Computed values

- fersmite (calcium metaniobate): Meep, on r2SCAN with the gap of HSE06 metalens zone efficiency at 532 nm 34.8 %